Simulation summary

monoclinic As2Te3(201)/cubic AlSb(110) heterointerface by r2SCAN+rVV10 with HSE06 band edges → valence offset (film less substrate) -0.249 eV, conduction offset (film less substrate) -1.14 eV
rhombohedral AgTaCl6 in R-3, at 1.5 gigapascals by rev-vdW-DF2 (remark: without LO-TO splitting) → top optical phonon 377 cm⁻¹
NaCr2PaO8 in I-4m2 by r2SCAN → calculated least direct gap 0.81 eV, calculated band gap with spin-orbit coupling 0.77 eV
monoclinic Fe5Ni7 in C2/m by r2SCAN → magnetisation 1.68 T, spin polarisation at Fermi level -57 %
triclinic CH6CaN2O10Re2 in P-1 by r2SCAN+rVV10 → elastic constant (C45) -2.3 GPa, elastic constant (C46) -0.7 GPa, elastic constant (C56) -1.9 GPa
half-Heusler YNiSb, positive charge carriers (holes) by r2SCAN with spin–orbit coupling (remark: The undoped crystal's own electrons and holes change the coefficient by 10 μV/K or more up to 10¹⁹ per cm³ at 600 K and up to 10²⁰ at 900 K, and the second set's often at heavier doping and lower temperature too. Those values hang on the gap, and on giving electrons and holes the same relaxation time. HSE06 gives these bands a gap of 0.39 eV) → highest power factor over relaxation time (with a coefficient of at least 100 microvolt per K, 300 K) 7.9 ×10¹⁰ W/(m K² s)
SnSiO4 in Cmmm by PBEsol → lowest optical phonon at the zone centre (negative if imaginary) 135.0 cm⁻¹, mean lattice thermal conductivity at 300 K 29.69 W/(m K), mean lattice thermal conductivity at 300 K with a single isotope of each element 30.91 W/(m K)
orthorhombic Na2BaPbSb2 in Pmc21 by r2SCAN+rVV10 → energy above hull 29 meV/atom, cohesive energy 2.87 eV/atom, density 5.34 g/cm³, formation energy with spin-orbit coupling -0.671 eV/atom